Computed values

PBE+U run on Ba3Ti4Mn2O15 (space group C2/m) finished: volume of the conventional unit cell = 620.6 Å³, number of atoms in the cell = 48, volume per atom = 12.93 Å³
r2SCAN+rVV10 run on Au2IBr (space group P-421m) finished: volume of the conventional unit cell = 235.8 Å³, number of formula units Z = 2
DFT-PBE run on SnGeSb2Te3Se2 (space group Cm) finished: volume of the conventional unit cell (Z = 2) = 570.0 Å³
DFT-r2SCAN run on Ti2Mn3Si (space group P63/mmc) finished: volume of the conventional unit cell = 162.0 Å³, number of formula units Z = 2